| Formula | Space group | Theory | Result |
|---|---|---|---|
| Nd4Sb3 | No. 220 | r2SCAN+rVV10 | unit cell volume (Z = 4) 846.7 Å³ |
| Zn2NbZr | No. 38 | r²SCAN | unit cell volume (Z = 2) 139.9 Å³ |